Computed values

Ca2SeS in R-3m
functional: r²SCAN+rVV10
G: 41 GPa
E: 99 GPa

GaYSe₃ in P3m1, no. 156
functional: PBE0
theoretical energy gap: 1.73 eV

C₁₆H₁₃NO₇Zn in P1̄, no. 2
functional: r²SCAN+rVV10
n-type DOS effective mass: 8.7 m_e
effective density of states in the conduction band at 300 K: 6.5e+20 cm⁻³
spacing of the two lowest CBs: 0.00 eV
hole effective mass: 2.9 m_e
hole density-of-states effective mass: 4.0 m_e
effective density of states at the valence band edge at 300 K: 2e+20 cm⁻³

Ir3Te2Se4 in C2/m
functional: r2SCAN
interband part of Im ε(ω) at a photon energy of 0.5 eV: 24
interband part of Im ε(ω) at a photon energy of 0.75 eV: 7.6
interband part of Im ε(ω) at a photon energy of 1 eV: 13
interband part of Im ε(ω) at a photon energy of 1.25 eV: 14
interband part of Im ε(ω) at a photon energy of 1.5 eV: 13
interband part of Im ε(ω) at a photon energy of 2 eV: 18